C6H15NO8(001) surface (P21, no. 4), terminated by H (out of CH) over H, N, half a layer of H, half a layer of H, H, C, C (out of CH) and H2O, from the bulk band edges by hybrid DFT (HSE06) → surface EA -0.81 eV